First-principles data

According to r²SCAN, La2Pd4Al3Ge in P-4m2 has an absorption cross section per unit volume of a small sphere in water from 400 to 700 nm of 29 μm²/μm³ and an absorption cross section per unit volume of a small sphere in water from 700 to 1350 nm of 5.1 μm²/μm³.
According to r²SCAN, TaMoIr2 in P4/mmm has an EFG asymmetry (Ta) of 0.00 and an EFG asymmetry (Mo) of 0.00.
At the HSE06 level, aragonite-type lanthanum orthoborate shows a calculated direct band gap of 6.72 eV and a bandgap calculated with spin–orbit coupling (SOC) of 6.68 eV.
At the r²SCAN level, Mn2FeC in P21/c shows a magnetization M of 0.5 μB per atom.